First-principles data

r2SCAN predicts that δ-zirconium dihydride (Fm-3m, No. 225) has a unit cell volume (Z = 4) of 110.4 Å³.
PET-OMat-S (machine-learned potential) gives InGaS3 (P61) a cell volume V (30 atoms) of 746.3 Å³.
PBE predicts that Li6SiWTe8 (P-42m, No. 111) has a unit cell volume (Z = 1) of 584.2 Å³ and a volume per atom of 36.51 Å³.
r2SCAN predicts that PdFe (Pm-3m, No. 221) (remark: not the ground state) has a volume of the conventional unit cell of 28.08 Å³ and a number of atoms in the cell of 2.